PET-OMat-S (machine-learned potential) gives Ti4CoAl7 [Pmmm, orthorhombic] (remark: not the ground state) a conventional cell volume of 184.6 Å³, a number of formula units Z of 1 and a volume per atom of 15.38 Å³.
r²SCAN+rVV10 gives Hg3STeSe [P2_1, monoclinic] a conventional cell volume (12 atoms) of 354.8 Å³ and a volume per atom of 29.57 Å³.